Simulation summary

r²SCAN predicts that the yttrium hafnium arsenide Y₂HfAs₃ (P3̄m1) has an absorptive part of the interband relative permittivity at 0.5 eV of 5.8, an absorptive part of the interband relative permittivity at 0.75 eV of 24, an absorptive part of the interband relative permittivity at 1 eV of 10, an absorptive part of the interband relative permittivity at 1.25 eV of 7.6, an absorptive part of the interband relative permittivity at 1.5 eV of 6.5 and an absorptive part of the interband relative permittivity at 2 eV of 6.4. MACE-MPA-0 (machine-learned potential) gives V2MoO8 (Cmm2) (-1.5% uniaxial strain along [010]) an E(ε) − E(0) of 1.697 meV/atom and a longitudinal stress in uniaxial tension (+) or compression (−) of -2.486 GPa. LDA gives the (001) face of intermetallic Ag₂Cu₅ (I4/mmm) (film thickness 11.9 Å) (remark: doubtful: it includes the strain energy of another functional's geometry) a surface energy σ of 1.2 J m-2. HSE06 gives the zirconium titanium carbide ZrTi₂C₃ (P3̄m1) a calculated band-gap energy of 0.0 eV. r²SCAN predicts that MgZn2-type Re₂Nd has a DOS at EF with SOC of 0.82 per eV per atom. r2SCAN+rVV10 gives the rubidium silver copper chloride RbAgCu₂Cl₄ (I222) a b-axis hole effective mass of 1.1 mₑ, a hole effective mass along c of 1.9 mₑ and a hole effective mass along [100] of 1.9 mₑ. r²SCAN gives the barium chromium nickel arsenide BaCrNiAs₂ (I4̄m2) ((100) in-plane biaxial strain of +1.2%) (remark: doubtful) a net magnetization of 0.4 Bohr magnetons per atom. r²SCAN gives trigonal V₆C₅ (600 K) (remark: metallic, and in good metals electrons carry most of the heat; by PBEsol, their part is 13 W/(m K) at 300 K; the lattice part leaves out scattering by electrons, so may be too high) a phonon thermal conductivity of 20 W/(m K), a lattice thermal conductivity without isotope scattering of 20 W/(m K), a lattice thermal conductivity κL for 100 nm grains of 12 W/(m K), a thermal diffusivity α (lattice only) of 5.3 mm²/s, a CV/V of 3.82 MJ/(m³ K) and an anharmonic phonon linewidth as a percentage of phonon frequency (weighted by heat capacity) of 0.79. PBEsol predicts that intermetallic GdNi₂ (Fd3̄m) has a minimum optical phonon frequency ω_min at the Γ point (imaginary modes negative) of 112.9 cm⁻¹. HSE06 predicts that MgTeO₄ (P2/c) has a calculated band-gap energy of 3.6 eV. HSE06 gives Ag₃PSe₄ (Pmn2₁) a minimum direct CB1–CB2 splitting near the CBM (HSE06, up to 5 eV) of 0.75 eV and a larger of the average electron and hole effective masses in HSE06 of 1.09 mₑ. r2SCAN+U predicts that the lutetium vanadium fluoride LuVF₇ (P2₁/m) has a calculated min. direct gap of 1.65 eV.